DFT results

| Compound | Space group | Theory | Unit cell volume [Å³] | Number of formula units Z |
|---|---|---|---|---|
| B4 Cr1 Fe2 | Immm | DFT-r2SCAN | 110.2 | 2 |